Simulation summary

| compound | space group | method | unit cell volume [Å³] | number of atoms in the cell | volume per atom [Å³] |
|---|---|---|---|---|---|
| Sr2Ag4TeS3 | Amm2, No. 38 | r2SCAN | 462.1 | 20 | 23.11 |